Calculated properties

| compound | space group | theory | remark | result |
|---|---|---|---|---|
| Zn$_{2}$Hg$_{2}$SSe$_{3}$ | P3m1, no. 156 | Stillinger-Weber (force field) | - | cell volume V 197.1 Å³; number of atoms in the cell 8 |
| NbCo$_{2}$Al | P4/mmm, no. 123 | DFT (PBEsol) | - | cell volume V (Z = 1) 49.79 Å³ |
| Cs$_{2}$Al$_{2}$O(AsO$_{4}$)$_{2}$ | P-1, no. 2 | HSE06 hybrid DFT | - | volume of the unit cell 273.8 Å³; number of atoms in the cell 15 |
| wurtzite aluminium phosphide | - | PET-OMAD-S (machine-learned potential) | - | cell volume 81.92 Å³; number of formula units Z 2 |
| ScNi$_{4}$In | F-43m, no. 216 | r2SCAN meta-GGA | - | conventional cell volume 319.2 Å³; number of formula units Z 4 |
| manganese carbonate | P2/c | r2SCAN+rVV10 | not the ground state | conventional cell volume (10 atoms) 105.0 Å³ |
| Cs$_{3}$Mn$_{4}$Fe$_{2}$Sb$_{6}$ | C2/m, no. 12 | r2SCAN meta-GGA | - | volume of the unit cell 939.0 Å³; number of atoms in the cell 30 |
| Hf$_{2}$Ni$_{3}$CuAl$_{2}$ | P3m1, no. 156 | r2SCAN+rVV10 | - | unit cell volume (Z = 1) 114.2 Å³; volume per atom 14.28 Å³ |
| fcc platinum | - | GFN1-xTB (tight binding) | - | cell volume 69.11 Å³; number of atoms in the cell 4; volume per atom 17.28 Å³ |
| wurtzite zinc(II) oxide | P6$_{3}$mc, no. 186 | DFT (PBEsol) | - | volume of the conventional unit cell 47.43 Å³; number of atoms in the cell 4 |
| Cu$_{7}$P | Fm-3m, no. 225 | DFT (PBEsol) | - | cell volume V (32 atoms) 365.7 Å³ |
| MnP-type nickel monosilicide | - | HSE06 hybrid DFT | - | volume of the conventional unit cell 94.37 Å³; number of formula units Z 4; volume per atom 11.80 Å³ |
| Gd3Te2F4 | I4/mmm | DFT (PBEsol) | - | cell volume V (18 atoms) 341.2 Å³ |
| GaNbO$_{2}$ | P2$_{1}$/m, no. 11 | r2SCAN meta-GGA | - | cell volume V 107.8 Å³; number of atoms in the cell 8 |
| monoclinic KO$_{3}$Cl | P2$_{1}$/m, no. 11 | DFT (PBEsol) | - | unit cell volume 172.5 Å³; number of formula units Z 2 |
| MgZn2S3 | Cc | DFT-LDA | - | volume of the conventional unit cell 473.0 Å³; number of atoms in the cell 24; volume per atom 19.71 Å³ |
| ZrTa$_{3}$C$_{2}$ | C2/m, no. 12 | PET-MAD-S 1.6 (machine-learned potential) | - | cell volume V 346.5 Å³; number of atoms in the cell 24 |
| delafossite copper scandium oxide | R-3m, no. 166 | r2SCAN meta-GGA | - | volume of the unit cell (hexagonal axes, 12 atoms) 153.2 Å³ |
| InGa2AlSb4 | I-42m | TM | - | unit cell volume 478.4 Å³; number of atoms in the cell 16 |
| InGaN$_{2}$ | P3m1, no. 156 | AM05 | - | volume of the unit cell 54.51 Å³; number of formula units Z 1; volume per atom 13.63 Å³ |
| HgAsP | R3m, no. 160 | r2SCAN+rVV10 | - | unit cell volume (hexagonal axes, 9 atoms) 222.4 Å³ |
| CaAuAs | P63/mmc | r2SCAN+rVV10 | - | cell volume V (6 atoms) 131.9 Å³ |
| K$_{2}$GeF$_{6}$ (potassium fluorogermanate) | P6$_{3}$mc, no. 186 | HSEsol | - | unit cell volume 260.8 Å³; number of formula units Z 2 |
| A15 trimolybdenum silicide | - | DFT (PBEsol) | - | unit cell volume (8 atoms) 115.0 Å³ |
| CuIn$_{2}$Ge$_{2}$N$_{5}$ | Cc, no. 9 | r2SCAN meta-GGA | - | cell volume (Z = 4) 509.2 Å³; volume per atom 12.73 Å³ |
| Y$_{4}$BiP$_{3}$S$_{4}$ | I-42m, no. 121 | DFT (PBEsol) | - | volume of the conventional unit cell 481.7 Å³; number of atoms in the cell 24 |
| MgMn$_{3}$AuSn | R3m, no. 160 | N12 | not the ground state; doubtful | volume of the unit cell (hexagonal axes) 263.6 Å³; number of formula units Z 3 |
| TaPt2 | Cmcm | HSE06 hybrid DFT | - | unit-cell volume (12 atoms) 192.3 Å³ |
| Sr4CuCrO6 | Cmcm | PBE+U | - | cell volume V (Z = 4) 746.4 Å³ |
| W$_{2}$CGe | P6$_{3}$/mmc, no. 194 | rSCAN | - | unit cell volume (Z = 2) 105.9 Å³; volume per atom 13.24 Å³ |
| TiPt$_{4}$SSe$_{9}$ | P3m1, no. 156 | GFN1-xTB (tight binding) | doubtful: it relaxed to a cell whose proportions differ from the given one's by over 8% | cell volume (15 atoms) 274.2 Å³ |
| Rh$_{3}$Se$_{8}$ | R-3, no. 148 | r2SCAN+rVV10 | - | cell volume V (hexagonal axes, Z = 3) 643.8 Å³ |